Calculated properties

With PET-MAD-S 1.6+D3(BJ) (machine-learned potential), we obtain for Mg2ZnS2Te (Cmc2_1, no. 36) a unit cell volume of 582.2 Å³ and a number of formula units Z of 4.
With PET-OMat-S (machine-learned potential), we obtain for Mn2FePtPd8 (Cm, no. 8) a unit cell volume (Z = 2) of 358.6 Å³.
With r²SCAN+rVV10, we obtain for AcNiSb (P6_3/mmc, no. 194) a unit cell volume (6 atoms) of 152.3 Å³.
Calculations on NaYbP2S6 (P-1, no. 2) with r²SCAN+D3 yield a unit cell volume (20 atoms) of 435.2 Å³.
Calculations on Bi3Te2Se (P-3m1, no. 164) with DFT (r2SCAN) yield a unit cell volume of 416.3 Å³, a number of atoms in the cell of 12 and a volume per atom of 34.69 Å³.
Calculations on fluorite HfH2 (Fm-3m) with DFT (PBE) yield a unit cell volume of 105.9 Å³, a number of formula units Z of 4 and a volume per atom of 8.825 Å³.
With DFT (r2SCAN), we obtain for Rb2K2Sr3CaSb4 (Fmm2) a unit cell volume of 2117 Å³ and a number of formula units Z of 4.
Calculations on Ca2Ni3CuSi2 (P3m1) with DFT (PBEsol) yield a unit cell volume of 133.4 Å³, a number of atoms in the cell of 8 and a volume per atom of 16.68 Å³.
With r²SCAN+U, we obtain for CoPdF6 (R-3, no. 148) a unit cell volume (hexagonal axes) of 289.9 Å³ and a number of formula units Z of 3.
With DFT (r2SCAN), we obtain for Ba3PdAu (C2/m, no. 12) a unit cell volume (20 atoms) of 724.6 Å³.
With DFT (r2SCAN), we obtain for LaCo2B3 (I4/mmm, no. 139) a unit cell volume of 148.2 Å³ and a number of atoms in the cell of 12.
Calculations on hcp scandium (P6_3/mmc, no. 194) with DFT (r2SCAN) yield a unit cell volume of 49.97 Å³, a number of atoms in the cell of 2 and a volume per atom of 24.98 Å³.
With DFT (r2SCAN), we obtain for Tc7CuSi13 (Cc, no. 9) a unit cell volume of 1159 Å³ and a number of formula units Z of 4.
Calculations on dicesium tin hexaiodide (Fm-3m, no. 225) with DFT (PBEsol) yield a unit cell volume of 1542 Å³ and a number of formula units Z of 4.
With PET-OMat-S (machine-learned potential), we obtain for caesium uranate (Cmmm, no. 65) a unit cell volume of 385.4 Å³, a number of atoms in the cell of 14 and a volume per atom of 27.53 Å³.
With PET-OMat-S+D3(BJ) (machine-learned potential), we obtain for ZnSiPAs (I2_12_12_1, no. 24) a unit cell volume (Z = 4) of 319.3 Å³.
Calculations on Al2W3O12 (Pbcn) with rev-vdW-DF2 yield a unit cell volume of 1061 Å³, a number of atoms in the cell of 68 and a volume per atom of 15.60 Å³.
Calculations on η-Fe5Si3 with PET-OMat-S (machine-learned potential) yield a unit cell volume of 181.1 Å³ and a number of atoms in the cell of 16.
With DFT (PBEsol), we obtain for TaRuIrAl (Pmmm, no. 47) a unit cell volume (Z = 1) of 58.63 Å³.
Calculations on Ta3VO10 (Pmm2) with PET-OMat-S (machine-learned potential) yield a unit cell volume (14 atoms) of 174.5 Å³.
Calculations on Nd3Ni13B2 (P6/mmm, no. 191) with revTPSS yield a unit cell volume of 229.0 Å³ and a number of atoms in the cell of 18.
Calculations on ordered Ba0.5Sr0.5Cu2 (Immm, no. 71) with HISS yield a unit cell volume of 294.4 Å³, a number of atoms in the cell of 12 and a volume per atom of 24.54 Å³.
Calculations on thiospinel CuCr4FeS8 with MACE-MPA-0 (machine-learned potential) yield a unit cell volume of 975.2 Å³ and a number of formula units Z of 4.
Calculations on Sr6Ag5Ga (Immm, no. 71) with DFT (r2SCAN) yield a unit cell volume (Z = 2) of 709.2 Å³.